compound & symmetry & method & remark & result \\
\hline
Ga$_{2}$O$_{6}$Sr$_{3}$ & R3c & r2SCAN+U & - & volume of the unit cell (hexagonal axes) 3178 Å³; number of formula units Z 18; volume per atom 16.05 Å³ \\
B2 NiSi & Pm$\bar{3}$m & PBE & - & cell volume 22.84 Å³; number of formula units Z 1 \\
In2Ga5N4As3 & Cm & OFR2 & - & volume of the unit cell (28 atoms) 465.4 Å³ \\
Mo$_{2}$Nb$_{2}$SSe$_{7}$ & P3m1 & GFN1-xTB (tight binding) & doubtful: it relaxed to a cell whose proportions differ from the given one's by over 8% & cell volume V 222.1 Å³; number of formula units Z 1; volume per atom 18.51 Å³ \\
MnS$_{4}$Sc$_{2}$ & Fd$\bar{3}$m & r2SCAN & - & unit cell volume (Z = 8) 1193 Å³; volume per atom 21.30 Å³ \\
HfPS$_{4}$Zr$_{2}$ & R$\bar{3}$m & r2SCAN & - & unit-cell volume (hexagonal axes, 24 atoms) 538.1 Å³; volume per atom 22.42 Å³ \\
Mn2P & Fm-3m & r2SCAN & - & unit-cell volume 172.2 Å³; number of atoms in the cell 12; volume per atom 14.35 Å³ \\
Bi$_{2}$GeTe$_{4}$ & R$\bar{3}$m & LDA & - & cell volume V (hexagonal axes) 656.1 Å³; number of atoms in the cell 21; volume per atom 31.24 Å³ \\
Ga$_{2}$O$_{7}$Si$_{2}$ & P2$_{1}$/c & r2SCAN+rVV10 & - & unit-cell volume (22 atoms) 238.5 Å³ \\
AlO$_{4}$W & P2$_{1}$/c & PET-MAD-S 1.6 (machine-learned potential) & - & cell volume V (12 atoms) 121.7 Å³ \\
La3SbAsN & P21/m & r2SCAN+rVV10 & - & volume of the unit cell 375.2 Å³; number of formula units Z 2; volume per atom 31.27 Å³ \\
C$_{18}$H$_{14}$O$_{2}$N$_{4}$ & C2/c & r2SCAN+D4 & - & unit cell volume (152 atoms) 1458 Å³ \\
Cd$_{3}$SSe$_{3}$Sn & R3m & PBEsol & - & volume of the conventional unit cell (hexagonal axes) 540.5 Å³; number of formula units Z 3 \\
C$_{3}$NTi$_{4}$ & R$\bar{3}$m & PBEsol & - & volume of the unit cell (hexagonal axes) 233.9 Å³; number of atoms in the cell 24; volume per atom 9.744 Å³ \\
Cd$_{3}$MgSe$_{2}$Te$_{2}$ & P3m1 & LDA & - & unit-cell volume 239.7 Å³; number of formula units Z 1 \\
AgF$_{4}$La & P4/mmm & SevenNet-0 (machine-learned potential) & - & unit cell volume 100.5 Å³; number of atoms in the cell 6 \\